Calculated properties

Rb2InLaS4 (space group P2/m) | PBEsol | volume of the conventional unit cell: 219.1 Å³ | number of atoms in the cell: 8 | volume per atom: 27.38 Å³
trigonal Ge2Sr | r2SCAN | volume of the conventional unit cell: 76.08 Å³ | number of formula units Z: 1
monoclinic CaPd4RbTl2 (space group P2/m) | r2SCAN | volume of the unit cell: 205.5 Å³ | number of formula units Z: 1 | volume per atom: 25.69 Å³
orthorhombic Cu2Ir2Mo3W (space group C222) | HSE06 | unit cell volume: 225.6 Å³ | number of formula units Z: 2 | volume per atom: 14.10 Å³